Computed values

## lithium trifluoroberyllate (space group P2_1/c, monoclinic)
an optimally tuned hybrid (PBE-based) results
computed difference between the minimum direct gap and the fundamental gap with the optimally tuned hybrid functional: 0.00 eV
tuned short-range exact-exchange mixing parameter: 49.3 %
spread Ω of the Wannier function used in the optimal tuning: 0.55 Å²

## ordered Cs0.5Li1.5Te (space group P4/nmm, tetragonal)
an optimally tuned hybrid (PBE-based, with a spin-orbit correction) results
computed difference between the minimum direct gap and the fundamental gap with the optimally tuned hybrid functional: 0.00 eV

## RbLiF2 (space group C2/c)
an optimally tuned hybrid (PBE-based, with a spin-orbit correction) results
computed difference between the minimum direct gap and the fundamental gap with the optimally tuned hybrid functional: 0.00 eV

## KTaO3 (space group Pm-3m)
an optimally tuned hybrid (PBE-based, with a spin-orbit correction) results
computed difference between the minimum direct gap and the fundamental gap with the optimally tuned hybrid functional: 0.56 eV

## Li2ZrTeO6 (space group R3, rhombohedral)
an optimally tuned hybrid (PBE-based, with a spin-orbit correction) results
computed difference between the minimum direct gap and the fundamental gap with the optimally tuned hybrid functional: 0.35 eV

## SrZnSnSe4 (space group I222, orthorhombic)
an optimally tuned hybrid (PBE-based, with a spin-orbit correction) results
computed difference between the minimum direct gap and the fundamental gap with the optimally tuned hybrid functional: 0.27 eV

## NaCdO(OH) (space group Cmcm, orthorhombic)
an optimally tuned hybrid (PBE-based, with a spin-orbit correction) results
computed difference between the minimum direct gap and the fundamental gap with the optimally tuned hybrid functional: 1.27 eV

## Ba3TeO4Br2 (space group Amm2, orthorhombic)
an optimally tuned hybrid (PBE-based, with a spin-orbit correction) results
computed difference between the minimum direct gap and the fundamental gap with the optimally tuned hybrid functional: 0.33 eV

## Rb2NaTlBr6 (space group Fm-3m, cubic)
an optimally tuned hybrid (PBE-based, with a spin-orbit correction) results
computed difference between the minimum direct gap and the fundamental gap with the optimally tuned hybrid functional: 0.00 eV